DFT-HSE06 predicts that Sr2BiI [Imma, orthorhombic] (remark: doubtful: it includes the strain energy of another functional's geometry) has a configurational energy (R-3m ordering taken as zero) of 37.20 meV atom⁻¹.